DFT results

La3RuAg2 (P2/m) was studied in r²SCAN, where its energy above hull equals 57 meV/atom, its cohesive energy equals 4.22 eV/atom, its states at Fermi level equals 0.81 per eV per atom, its unenhanced Sommerfeld coefficient equals 11.52 mJ/(mol K²) and its density equals 7.86 g/cm³.